At the r2SCAN meta-GGA level, the Au-Ag compound Au8Ag [#139] shows a unit cell volume (Z = 2) of 315.0 Å³.
At the HSE06 hybrid DFT level, Sr2BN5 [#12] shows a conventional cell volume of 292.8 Å³ and a number of atoms in the cell of 16.
At the r2SCAN meta-GGA level, CaPdH2 (calcium palladium hydride) [#123] shows a volume of the conventional unit cell of 48.20 Å³, a number of formula units Z of 1 and a volume per atom of 12.05 Å³.
At the r2SCAN+D4 level, S4I [#15] shows a volume of the conventional unit cell of 1247 Å³, a number of formula units Z of 8 and a volume per atom of 31.17 Å³.
According to DFT (PBEsol), body-centered cubic sodium has a conventional cell volume of 72.69 Å³, a number of atoms in the cell of 2 and a volume per atom of 36.35 Å³.
According to DFT (PBE), the Mg-In-Pb compound Mg10InPb [#189] has a unit cell volume (12 atoms) of 283.9 Å³.
According to r2SCAN+rVV10, NiC4N3 [Fmmm] has a cell volume V of 833.3 Å³ and a number of atoms in the cell of 64.
According to r2SCAN meta-GGA, the Ti-Ru-Ga compound Ti2Ru4Ga3 [#164] has a volume of the unit cell (9 atoms) of 126.5 Å³.
At the r2SCAN meta-GGA level, β-quartz germanium dioxide shows a volume of the unit cell of 147.0 Å³, a number of atoms in the cell of 9 and a volume per atom of 16.33 Å³.
At the r2SCAN meta-GGA level, Er2Al3N5 (erbium aluminum nitride) [#166] shows a cell volume V (hexagonal axes) of 310.5 Å³ and a number of atoms in the cell of 30.
At the r2SCAN meta-GGA level, the Sc-Co-Cu compound Sc3CoCu2 [#123] shows a volume of the conventional unit cell (Z = 1) of 99.06 Å³ and a volume per atom of 16.51 Å³.
According to r2SCAN meta-GGA, Rb3ICl2F6 [C2/m] has a unit cell volume (24 atoms) of 644.0 Å³.
At the DFT (PBEsol) level, the Au-Cu-In-Sn compound Au3CuIn2Sn6 [#164] shows a unit cell volume (12 atoms) of 285.2 Å³ and a volume per atom of 23.76 Å³.
According to r2SCAN meta-GGA, NaBaSb (sodium barium antimonide) [#216] has a unit-cell volume (12 atoms) of 497.4 Å³.
According to MACE-MPA-0 (machine-learned potential), RbLaIrO4 (rubidium lanthanum iridium oxide) [#107] has a volume of the unit cell of 205.4 Å³, a number of atoms in the cell of 14 and a volume per atom of 14.67 Å³.
At the DFT (PBEsol) level, La3AgAl3Ge2 [P-62m] shows a unit cell volume of 202.8 Å³ and a number of atoms in the cell of 9.
At the PET-OMat-S (machine-learned potential) level, the Co-Pd compound CoPd [#194] shows a cell volume V (Z = 2) of 53.43 Å³.
At the r2SCANh level, Cu2InAlOSe3 [P1] shows a cell volume (8 atoms) of 158.4 Å³.
At the rev-vdW-DF2 level, Hf2S3Te [#156] shows a unit-cell volume of 141.7 Å³ and a number of formula units Z of 1.
According to r2SCAN+rVV10, LiLaI2 (lithium lanthanum iodide) [#164] has a conventional cell volume of 117.3 Å³ and a number of atoms in the cell of 4.
At the r2SCAN meta-GGA level, the Ta-W-Nb compound Ta6W5Nb [#71] shows a volume of the conventional unit cell of 407.4 Å³, a number of formula units Z of 2 and a volume per atom of 16.98 Å³.
According to PET-OMAD-S (machine-learned potential), TlCu4Se3 [P4/mmm] has a unit cell volume of 148.4 Å³ and a number of formula units Z of 1.
At the r2SCAN+rVV10 level, NiNbTe2 [Pmna] shows a unit cell volume (16 atoms) of 364.3 Å³.
According to DFT (PBEsol), PbSO3 [Pnma] has a volume of the conventional unit cell of 291.1 Å³ and a number of formula units Z of 4.